perovskite CuKF3 (I4/mcm); DFT (LDA); net moment per formula unit: 0.00 μB
AlCuP2Se6 (R3); r2SCAN+D4; net moment: 0.00 μB/formula unit
In2PdIr (Fm-3m); r2SCAN+rVV10; magnetic moment: 0.00 μB/formula unit
Pb3Sr (Pm-3m); DFT-r2SCAN; total spin moment per formula unit: 0.00 μB
Sr6BiAl(BO3)6 (R-3); DFT-r2SCAN; total magnetic moment: 0.00 μB/formula unit
W4Zr3Hf3N6S8Br4F2 (P3); DFT-r2SCAN; net moment: 0.00 μB/formula unit
LaB3O6 (R-3c); r2SCAN+rVV10; magnetic moment: 0.00 μB/formula unit
Ir2HfMg (Fm-3m); DFT-PBEsol; total magnetic moment: 0.00 μB per formula unit
Cu2NiCo (I-4m2); LAK (remark: another spin order may be lower); net magnetic moment: 2.42 μB/formula unit
BiSrO3 (R-3); r2SCAN+U; magnetic moment: 0.00 μB/formula unit
CuLiRb2Te2 (P-4m2); DFT-PBE; total spin moment: 0.00 μB per formula unit
Gd4SrEuO8 (Pmc21); PBE+U (remark: another spin order may be lower); magnetic moment per formula unit: 35.0 μB
Pd2BiSb (P-6m2); DFT-PBEsol; magnetic moment per formula unit: 0.00 μB
Nb3Ru3CN5 (P4mm); DFT-PBEsol; total magnetic moment per formula unit: 0.03 μB
ScKCs2F6 (Fm-3m); DFT-r2SCAN; net magnetic moment: 0.00 μB/formula unit
TaCuBa2S6 (P-3m1); DFT-r2SCAN; total magnetic moment: 0.00 μB per formula unit
Ba2NbO9P2F (P1); DFT-r2SCAN; net magnetic moment: 0.00 μB/formula unit
ZnCoO2 (Cm); DFT-PBE; magnetic moment: 0.00 μB per formula unit
CdNaP (P63/mmc); DFT-r2SCAN; total spin moment: 0.00 μB/formula unit
Ge2Si3Se5 (C2/m); r2SCAN+rVV10; net moment: 0.00 μB/formula unit
PtNaCsP2 (Cmcm); r2SCAN+rVV10; total magnetic moment: 0.00 μB per formula unit
BaOsGa3 (Pm-3m); DFT-r2SCAN; total magnetic moment: 0.00 μB/formula unit
fct PtFe; OFR2; net magnetic moment: 3.29 μB per formula unit
zinc-blende VN; DFT (LDA); net magnetic moment: 0.00 μB/formula unit